formula; symmetry; theory; result
AgPdSnSe4; Imma; DFT (r2SCAN); "interband contribution to ε2 at 0.5 eV 13; interband contribution to ε2 at 0.75 eV 17; interband contribution to ε2 at 1 eV 9.9; interband contribution to ε2 at 1.25 eV 11; interband contribution to ε2 at 1.5 eV 12; interband contribution to ε2 at 2 eV 9.5"
SrCo4Ge6; I-42m; DFT (r2SCAN); "interband contribution to ε2 at 0.5 eV 24; interband contribution to ε2 at 0.75 eV 10; interband contribution to ε2 at 1 eV 8.8; interband contribution to ε2 at 1.25 eV 11; interband contribution to ε2 at 1.5 eV 15; interband contribution to ε2 at 2 eV 27"
VNiRuGa; F-43m; DFT (r2SCAN); "interband contribution to ε2 at 3 eV 27; interband contribution to ε2 at 5 eV 9.6"
TiNbMoMn; F-43m; DFT (r2SCAN); "interband contribution to ε2 at 0.5 eV 96; interband contribution to ε2 at 0.75 eV 68; interband contribution to ε2 at 1 eV 60; interband contribution to ε2 at 1.25 eV 44; interband contribution to ε2 at 1.5 eV 38; interband contribution to ε2 at 2 eV 29"